DFT results

| Crystal | Space group | Theory | Result |
|---|---|---|---|
| trigonal In₆PtSr₂ | P-3m1 | DFT-PBEsol | cell volume (9 atoms) 228.2 Å³ |
| rhombohedral C₅NbSi₄ | R3m | MACE-MPA-0 (machine-learned potential) | cell volume (hexagonal axes, Z = 3) 341.2 Å³ |